{"formula": "K2AlH5", "sg": "P4/mmm", "xc": "LDA", "E_form [eV atom⁻¹]": -0.36}
{"formula": "GaPd8Se2", "sg": "P-1", "xc": "r2SCAN", "electric field gradient Vzz at Ga [×10²¹ V/m²]": 5.38, "EFG asymmetry (Ga)": 0.36, "magnitude of e²qQ/h at the Ga site [MHz]": 22.2, "highest nuclear quadrupole resonance frequency of gallium [MHz]": 11.4, "electric field gradient Vzz at Se [×10²¹ V/m²]": 4.12, "EFG asymmetry (Se)": 0.83}
{"formula": "Pb2TeBr2", "sg": "R-3m", "xc": "rVV10", "conduction-band effective mass [mₑ]": 0.22}
{"formula": "Zn3Rh4Ni", "sg": "Pmmm", "xc": "r2SCAN", "NN Ni–Rh separation [Å]": 2.54, "NN Rh–Zn separation [Å]": 2.57}
{"formula": "RuNbSrAs2", "sg": "I-4m2", "xc": "r2SCAN", "calculated Eg [eV]": 0.00}
{"formula": "VGaO4", "sg": "Pnc2", "xc": "r2SCAN", "bulk modulus B0 [GPa]": 199}
{"formula": "Pt(001) in contact with Zr-terminated orthorhombic perovskite-structured SrZrO3(010)", "xc": "r²SCAN+rVV10", "remark": "this method failed a lab check: a work of adhesion's change between two substrates", "interface separation energy [J m-2]": 1.70, "W_adh (upper limit 2 × metal surface energy) [J m-2]": 1.70, "angle of contact [°]": 109}
{"formula": "InLa3Sb", "sg": "Fmmm", "xc": "r²SCAN+rVV10", "E_form [eV atom⁻¹]": -0.83}
{"formula": "Co15La2Li2", "sg": "R-3m", "xc": "r2SCAN", "V/N [A^3/atom]": 13.4}
{"formula": "FeCr2V3P6O24", "sg": "P1", "xc": "r²SCAN+U shifted to the HSE06 gap", "refractive index at 51° from [001] at a wavelength of 589 nm": 1.88, "refractive index at 589 nm for light polarized at 57° to b": 1.89, "refractive index at 589 nm for light polarized at 35° to b": 1.96}
{"formula": "MgInSn6", "sg": "P4/mmm", "xc": "r2SCAN", "NN In–Sn separation [Å]": 3.22, "NN Mg–Sn separation [Å]": 3.22, "NN Sn–Sn separation [Å]": 3.22}
{"formula": "Mn4NbSc", "sg": "R3m", "xc": "r2SCAN", "E_form [eV atom⁻¹]": -0.04}
{"formula": "Ga2SrGe2O8", "sg": "P2_1/c", "case": "Sb-on-Ge substitution (Sb_Ge), site 4e at 0.44 0.7 0.06", "xc": "r²SCAN with HSE06 band edges", "ZPL for capture of a valence-band hole (initial charge state 0) [eV]": 3.49, "relaxation energy for hole capture in charge state 0 [eV]": 1.77, "avg. phonon energy (h⁺ capture at q = 0) [meV]": 51, "Huang–Rhys factor S (lower bound, hole capture, q = 0)": 34.7, "classical barrier ΔEb for non-radiative hole capture in the 0 charge state [eV]": 0.42, "emission maximum assuming radiative hole capture by a center of charge 0 [eV]": 1.72}
{"formula": "MgZnIn14", "sg": "P4/mmm", "xc": "r2SCAN", "density of states at the Fermi energy [per eV per atom]": 0.36}
{"formula": "ordered Cd0.2Zn0.8Se0.4Te0.6", "sg": "R3m", "xc": "r²SCAN+D4", "mh* (harmonic average over directions) [mₑ]": 0.306}
{"formula": "Ni4HfCaSi4", "sg": "P4/mmm", "xc": "r2SCAN", "Fermi-level DOS projected onto Ca 3d orbitals (per eV per Ca atom)": 0.37, "Fermi-level DOS projected onto Hf 5d orbitals (per eV per Hf atom)": 0.58, "Fermi-level DOS projected onto Ni 3d orbitals (per eV per Ni atom)": 0.60, "Fermi-level DOS projected onto Si 3p orbitals (per eV per Si atom)": 0.31}
{"formula": "AlCaKH6", "sg": "P312", "xc": "r2SCAN", "V/N [A^3/atom]": 15.3}
{"formula": "BaCu2(TeO3)2Cl2", "sg": "P21", "xc": "HSE06", "calculated direct gap Eg^dir [eV]": 3.38, "calculated E_gap with SO coupling [eV]": 3.37}
{"formula": "Tl9Pd13", "sg": "P-3m1", "xc": "r2SCAN", "unscreened plasma frequency [eV]": 3.22, "root-mean-square Fermi velocity [×10⁵ m/s]": 4.91, "ρλ [×10⁻¹⁶ Ω m²]": 25.6, "ħω_p,min [eV]": 3.13, "maximum plasma energy ħω_p [eV]": 3.39, "figure of merit ρλ along the optimal transport axis [×10⁻¹⁶ Ω m²]": 24.9}
{"formula": "AlZn2Ta", "sg": "P4/mmm", "xc": "r2SCAN", "NN Ta–Al separation [Å]": 2.75, "NN Zn–Zn separation [Å]": 2.75}
{"formula": "Co2TbB2", "sg": "I4/mmm", "xc": "r2SCAN", "400–700 nm absorption cross section per volume of a sphere in water in the small-particle limit [μm²/μm³]": 20, "700–1350 nm absorption cross section per volume of a sphere in water in the small-particle limit [μm²/μm³]": 5.9}
{"formula": "ordered AgGaSe1.5S0.5", "sg": "C2", "case": "Bi-on-Se substitution (Bi_Se)", "xc": "the study of a defect (r²SCAN, along one configuration coordinate)", "defect emission linewidth (FWHM) at T = 300 K [eV]": 0.28, "Huang-Rhys factor of the defect": 15.5}
{"formula": "Cs2BeAlTiO8As", "sg": "Pc", "xc": "HSE06", "calculated direct gap Eg^dir [eV]": 5.15, "mass density [g cm⁻³]": 3.83}
{"formula": "PdSr", "sg": "Cmcm", "xc": "r2SCAN", "average second-order on-site IFC of Sr atoms [N/m]": 58, "average second-order on-site IFC of Pd atoms [N/m]": 53}